tetragonal Mg4MoPt15 (P4/mmm) / DFT-r2SCAN / density of states at the Fermi level with spin-orbit coupling 0.80 per eV per atom
beta-Si3N4, carbon on the silicon site paired with magnesium on the silicon site / DFT-r2SCAN (remark: the host may rearrange around C_Si–Mg_Si(+1)) / (1+/0) level relative to the valence band maximum 0.01 eV
Mn3Fe3Ga2 (Pmmm), (001) surface, ending in MnFe over MnGa and, on the other side, ending in MnGa over 2 Fe / DFT-r2SCAN / average surface energy of the two slab faces 1.86 J/m2 / mean tensile surface stress averaged over in-plane directions 1.4 N/m
hexagonal LuTa7O19 (P-6c2) / DFT-r2SCAN / rms vibrational amplitude of lutetium in the c direction at 298 K 0.125 angstrom / r.m.s. amplitude of thermal vibration of Lu transverse to the c-axis at T = 298 K 0.076 angstrom / rms vibrational amplitude of tantalum in the c direction at 298 K 0.058 angstrom / r.m.s. amplitude of thermal vibration of Ta transverse to the c-axis at T = 298 K 0.064 angstrom / rms vibrational amplitude of oxygen in the c direction at 298 K 0.085 angstrom / r.m.s. amplitude of thermal vibration of O transverse to the c-axis at T = 298 K 0.083 angstrom
tetragonal GdMoO4 (I41/amd), (100)-oriented surface, terminated by O over GdMoO2, from the bulk band edges / r²SCAN+U / surface electron affinity χ 3.96 eV
monoclinic CuVO3 (Cm) / DFT-r2SCAN / incompressibility 19 GPa
tetragonal AgCuZnSiS4 (I-4) / DFT-PBEsol / minimum optical phonon frequency ω_min at the Γ point (imaginary modes negative) 61.34 1/cm
Ca2ZnWO6 (I4/m) / DFT-HSE06 / computed E_gap 4.72 eV